First-principles data

When MgIn2SnS4 (I-42m) is calculated with PET-OMAD-S (machine-learned potential), the ω_max(Γ) of the simulation cell is 365.5 1/cm.

We ran r2SCAN+U on FeInF6 (P-31c) and found that its effective mass of electrons in the (001) plane is 42 m0.